First-principles data

We ran r2SCAN meta-GGA on Cr<sub>4</sub>MgSe<sub>8</sub> in F-43m and found that its vibrational free energy (50 K) is 30 meV/atom, its vibrational free energy (100 K) is 26 meV/atom, its vibrational free energy (200 K) is 7 meV/atom, its vibrational free energy (298 K) is -24 meV/atom, its vibrational free energy (600 K) is -160 meV/atom and its vibrational free energy (1000 K) is -400 meV/atom.

When SrZn2Sb2 in P-3m1 is calculated with r2SCAN+rVV10, the vibrational free energy (50 K) is 20 meV/atom, the vibrational free energy (100 K) is 14 meV/atom, the vibrational free energy (200 K) is -13 meV/atom, the vibrational free energy (298 K) is -52 meV/atom, the vibrational free energy (600 K) is -215 meV/atom and the vibrational free energy (1000 K) is -491 meV/atom.

We ran r2SCAN meta-GGA on CInY<sub>3</sub> in Pm-3m and found that its vibrational free energy (50 K) is 34 meV/atom, its vibrational free energy (100 K) is 30 meV/atom, its vibrational free energy (200 K) is 11 meV/atom, its vibrational free energy (298 K) is -20 meV/atom, its vibrational free energy (600 K) is -154 meV/atom and its vibrational free energy (1000 K) is -390 meV/atom.

We ran r2SCAN meta-GGA on AgRuF6 in R-3 and found that its vibrational free energy (50 K) is 50 meV/atom, its vibrational free energy (100 K) is 45 meV/atom, its vibrational free energy (200 K) is 27 meV/atom, its vibrational free energy (298 K) is 1 meV/atom, its vibrational free energy (600 K) is -119 meV/atom and its vibrational free energy (1000 K) is -336 meV/atom.